{"compound": "CaMgB14", "space_group": "Imma", "system": "Al on B's site, site 16j at 0.16 0.06 0.84", "method": "r2SCAN with HSE06 band edges", "donor level (0/+) above Ev [eV]": 0.47, "donor level (0/+) below Ec [eV]": 1.30}
{"compound": "rhombohedral CdZnSe₂", "space_group": "R3m", "system": "Se on the Zn site", "method": "r2SCAN+rVV10 with HSE06 band edges", "donor level (0/+) above Ev [eV]": 0.34, "donor level (0/+) below Ec [eV]": 1.38, "acceptor level (-/0) above Ev [eV]": 1.41, "acceptor level (-/0) below Ec [eV]": 0.32, "double acceptor level (2-/-) above Ev [eV]": 1.46, "double acceptor level (2-/-) below Ec [eV]": 0.27}
{"compound": "orthorhombic MgHg₂Se₃", "space_group": "Imm2", "system": "substitutional F on the Se site, 2b position, fractional coordinates 0, 0.5, 0.27", "method": "hybrid DFT (HSE06)", "donor level (0/+) above Ev [eV]": 0.97, "donor level (0/+) below Ec [eV]": 0.00}
{"compound": "rhombohedral In₆TeO₁₂", "space_group": "R-3", "system": "Te on the In site", "method": "r2SCAN with HSE06 band edges", "remark": "further charges may be stable", "transition level (+/3+) above Ev [eV]": 1.85, "transition level (+/3+) below Ec [eV]": 1.02}
{"compound": "Ba3(AsO4)2", "space_group": "R-3m", "system": "Cl on O's site, site 6c at 0 0 0.33", "method": "DD-RSH-CAM", "transition level (-/+) above Ev [eV]": 5.11, "transition level (-/+) below Ec [eV]": 3.20}
{"compound": "BaGe4O9", "space_group": "P321", "system": "Ge vacancy, site 6g at 0.15 0.66 0.59", "method": "r2SCAN with HSE06 band edges", "remark": "The perfect crystal gains by a distortion that a defect or a carrier set off in another calculation, so it is probably unstable at 0 K, and these numbers are for the undistorted form", "donor level (0/+) above Ev [eV]": 2.22, "donor level (0/+) below Ec [eV]": 2.98, "acceptor level (-/0) above Ev [eV]": 3.00, "acceptor level (-/0) below Ec [eV]": 2.20}
{"compound": "monoclinic Cs₂Ac₂ZrSe₆", "space_group": "C2/m", "system": "Cs on the Ac site", "method": "hybrid DFT (HSE06)", "transition level (0/2+) above Ev [eV]": 0.58, "transition level (0/2+) below Ec [eV]": 2.10, "transition level (2-/0) above Ev [eV]": 1.13, "transition level (2-/0) below Ec [eV]": 1.55}
{"compound": "monoclinic barium disulfide", "space_group": "C2/c", "system": "substitutional N on the S site", "method": "r2SCAN+rVV10 with HSE06 band edges", "donor level (0/+) above Ev [eV]": 0.97, "donor level (0/+) below Ec [eV]": 1.73, "acceptor level (-/0) above Ev [eV]": 1.88, "acceptor level (-/0) below Ec [eV]": 0.83}
{"compound": "defect chalcopyrite CdAl2Te4", "space_group": "I-4", "system": "Te vacancy", "method": "DD-RSH-CAM", "transition level (0/2+) above Ev [eV]": 0.97, "transition level (0/2+) below Ec [eV]": 1.92, "acceptor level (-/0) above Ev [eV]": 1.82, "acceptor level (-/0) below Ec [eV]": 1.07, "double acceptor level (2-/-) above Ev [eV]": 2.01, "double acceptor level (2-/-) below Ec [eV]": 0.88}
{"compound": "orthorhombic BT4", "space_group": "Pmmn", "system": "substitutional Cl on the O site, site multiplicity 4, Wyckoff letter e, coordinates 0.25 0.6 0.94", "method": "DD-RSH-CAM", "remark": "further charges may be stable", "donor level (0/+) above Ev [eV]": 4.02, "donor level (0/+) below Ec [eV]": 1.66}
{"compound": "Ag10Si3S11", "space_group": "P-1", "system": "S vacancy, site 2i at 0.28 0.16 0.61", "method": "DD-RSH-CAM", "remark": "further charges may be stable", "transition level (0/2+) above Ev [eV]": 0.86, "transition level (0/2+) below Ec [eV]": 1.56}
{"compound": "monoclinic SrAl₂GeO₆", "space_group": "C2/c", "system": "substitutional Ga on the Ge site", "method": "r2SCAN with HSE06 band edges", "remark": "further charges may be stable", "acceptor level (-/0) above Ev [eV]": 2.04, "acceptor level (-/0) below Ec [eV]": 3.57}
{"compound": "triclinic Pr₂MoB₂O₉", "space_group": "P-1", "system": "substitutional Nb on the Mo site", "method": "r2SCAN with HSE06 band edges", "remark": "4f levels left out", "double donor level (+/2+) above Ev [eV]": 0.95, "double donor level (+/2+) below Ec [eV]": 3.79, "transition level (-/+) above Ev [eV]": 1.28, "transition level (-/+) below Ec [eV]": 3.46}
{"compound": "wurtzite aluminium nitride", "system": "Si-vacancy pair (Si_Al–Va_N)", "method": "DFT (r2SCAN)", "double donor level (+/2+) above Ev [eV]": 2.52, "donor level (0/+) above Ev [eV]": 3.23, "acceptor level (-/0) above Ev [eV]": 4.10, "transition level (3-/-) above Ev [eV]": 4.56}
{"compound": "tetragonal magnesium boronitride", "space_group": "P4/mmm", "system": "vacant N site, multiplicity 1, Wyckoff letter c, fractional position 0.5, 0.5, 0", "method": "hybrid DFT (HSE06)", "remark": "further charges may be stable", "triple donor level (2+/3+) above Ev [eV]": 0.11, "triple donor level (2+/3+) below Ec [eV]": 1.15, "double donor level (+/2+) above Ev [eV]": 0.72, "double donor level (+/2+) below Ec [eV]": 0.54, "donor level (0/+) above Ev [eV]": 1.24, "donor level (0/+) below Ec [eV]": 0.02}
{"compound": "orthorhombic hafnium trisulphide", "space_group": "Cmcm", "system": "substitutional Cl on the S site, multiplicity 4, Wyckoff letter c, fractional position 0, 0.72, 0.25", "method": "hybrid DFT (HSE06)", "transition level (-/+) above Ev [eV]": 1.53, "transition level (-/+) below Ec [eV]": 0.27}
{"compound": "triclinic Sn₂(SO₄)₃", "space_group": "P-1", "system": "vacant O site, lattice site 2i, frac. coords [0.32, 0.39, 0.86]", "method": "DD-RSH-CAM", "remark": "From another starting structure this defect rearranged the whole cell, so a lower form exists, its energies are upper limits, and its levels may be wrong", "transition level (0/2+) above Ev [eV]": 1.66, "transition level (0/2+) below Ec [eV]": 4.75}
{"compound": "SrCaSi", "space_group": "Pnma", "system": "Ca vacancy", "method": "r2SCAN with HSE06 band edges", "remark": "further charges may be stable", "transition level (2-/3+) above Ev [eV]": 0.23, "transition level (2-/3+) below Ec [eV]": 0.62}
{"compound": "CaTa2O(P4O13)(P2O7)", "space_group": "C2/m", "system": "Ca vacancy", "method": "r2SCAN with HSE06 band edges", "remark": "further charges may be stable", "transition level (3+/4+) above Ev [eV]": 0.16, "transition level (3+/4+) below Ec [eV]": 4.66, "double acceptor level (2-/-) above Ev [eV]": 2.73, "double acceptor level (2-/-) below Ec [eV]": 2.08}
{"compound": "trigonal SrMg₂As₂", "space_group": "P-3m1", "system": "vacant As site", "method": "DD-RSH-CAM", "remark": "further charges may be stable", "triple donor level (2+/3+) above Ev [eV]": 0.01, "triple donor level (2+/3+) below Ec [eV]": 2.14, "double donor level (+/2+) above Ev [eV]": 0.48, "double donor level (+/2+) below Ec [eV]": 1.67, "donor level (0/+) above Ev [eV]": 2.11, "donor level (0/+) below Ec [eV]": 0.03}
{"compound": "rutile tin(IV) oxide", "space_group": "P4₂/mnm", "system": "N-N pair (N_O–N_O)", "method": "PBE0", "triple donor level (2+/3+) above Ev [eV]": 1.99, "transition level (0/2+) above Ev [eV]": 2.34, "acceptor level (-/0) above Ev [eV]": 2.79, "double acceptor level (2-/-) above Ev [eV]": 3.20}
{"compound": "rhombohedral Cd₄ZnTe₅", "space_group": "R3m", "system": "vacant Zn site", "method": "hybrid DFT (HSE06)", "remark": "further charges may be stable", "transition level (0/2+) above Ev [eV]": 0.16, "transition level (0/2+) below Ec [eV]": 1.41, "transition level (2-/0) above Ev [eV]": 0.56, "transition level (2-/0) below Ec [eV]": 1.01}
{"compound": "monoclinic Ba₂BiTaO₆", "system": "substitutional Sn on the Bi site", "method": "r2SCAN with HSE06 band edges", "remark": "The perfect crystal gains by a distortion that a defect or a carrier set off in another calculation, so it is probably unstable at 0 K, and these numbers are for the undistorted form", "transition level (-/+) above Ev [eV]": 2.55, "transition level (-/+) below Ec [eV]": 0.98}
{"compound": "As2Se3", "space_group": "C2/m", "system": "Se vacancy, site 4i at 0.47 0 0.71", "method": "hybrid DFT (HSE06)", "remark": "further charges may be stable", "transition level (0/2+) above Ev [eV]": 0.67, "transition level (0/2+) below Ec [eV]": 0.34}
{"compound": "antiperovskite Mg₃BiN", "system": "substitutional Al on the Mg site", "method": "r2SCAN with HSE06 band edges", "donor level (0/+) above Ev [eV]": 1.26, "donor level (0/+) below Ec [eV]": 0.00}
{"compound": "beta-trisilicon tetranitride", "system": "Ge-H pair (Ge_Si–Hᵢ)", "method": "hybrid DFT (HSE06)", "remark": "some electrons of Ge_Si–H_i(-3) may be the host's own", "transition level (3-/-) above Ev [eV]": 5.52, "transition level (3-/-) below Ec [eV]": 0.26}
{"compound": "Ca6Sb2AsP", "space_group": "P21/c", "system": "interstitial H", "method": "r2SCAN+rVV10 with HSE06 band edges", "transition level (-/+) above Ev [eV]": 0.54, "transition level (-/+) below Ec [eV]": 1.15}
{"compound": "B-Ta2O5", "space_group": "C2/c", "system": "V on Ta's site", "method": "r2SCAN with HSE06 band edges", "remark": "further charges may be stable", "acceptor level (-/0) above Ev [eV]": 2.70, "acceptor level (-/0) below Ec [eV]": 1.99, "double acceptor level (2-/-) above Ev [eV]": 3.39, "double acceptor level (2-/-) below Ec [eV]": 1.30, "triple acceptor level (3-/2-) above Ev [eV]": 4.18, "triple acceptor level (3-/2-) below Ec [eV]": 0.51}
{"compound": "orthorhombic Ca₂AgBiS₄", "space_group": "Fmm2", "system": "vacant Ca site", "method": "r2SCAN with HSE06 band edges", "remark": "further charges may be stable", "double acceptor level (2-/-) above Ev [eV]": 0.28, "double acceptor level (2-/-) below Ec [eV]": 1.03}
{"compound": "tetragonal Ag₅(PO₄)Se", "space_group": "P4/nmm", "system": "native Ag interstitial", "method": "hybrid DFT (HSE06)", "donor level (0/+) above Ev [eV]": 1.33, "donor level (0/+) below Ec [eV]": 0.02}
{"compound": "monoclinic hafnium(IV) oxide", "system": "N-Si pair (N_O–Si_Hf)", "method": "hybrid DFT (HSE06)", "triple donor level (2+/3+) above Ev [eV]": 2.14, "triple donor level (2+/3+) below Ec [eV]": 3.54, "transition level (-/2+) above Ev [eV]": 2.17, "transition level (-/2+) below Ec [eV]": 3.52}
{"compound": "wurtzite gallium mononitride", "system": "Ge-S pair (Ge_Ga–S_N)", "method": "hybrid DFT (HSE06)", "remark": "at or just beyond a band edge in HSE06", "transition level (0/2+) above Ev [eV]": 3.20, "transition level (0/2+) below Ec [eV]": 0.00}